At the r²SCAN level, LaPd2Sb2 [I4/mmm] shows a magnitude of e²qQ/h at the Pd site of 4.90 MHz, a frequency of the uppermost Pd NQR line of 1.47 MHz, a V_zz(Sb) of 21.1 ×10²¹ V/m², a (V_xx − V_yy)/V_zz at the Sb site of 0.00, a magnitude of e²qQ/h at the Sb site of 277 MHz and a frequency of the uppermost Sb NQR line of 83.1 MHz. According to r²SCAN, CePdCuGe2 [I-4m2] has a magnitude of e²qQ/h at the Cu site of 0.228 MHz, a frequency of the uppermost Cu NQR line of 0.114 MHz, a V_zz(Ge) of 6.40 ×10²¹ V/m², a (V_xx − V_yy)/V_zz at the Ge site of 0.21, a magnitude of e²qQ/h at the Ge site of 30.3 MHz and a frequency of the uppermost Ge NQR line of 5.04 MHz.